Simulation summary

P$_3$NO$_9$ in Cc / G0W0 from r²SCAN / lowest direct E$_g$^QP (G0W0 from r2SCAN) 5.69 eV / difference between the direct and fundamental band gaps (G0W0 from r2SCAN) 0.19 eV
Ba$_8$In$_6$O$_{17}$ in C2/m / G0W0 from r²SCAN / lowest direct E$_g$^QP (G0W0 from r2SCAN) 2.06 eV / difference between the direct and fundamental band gaps (G0W0 from r2SCAN) 0.00 eV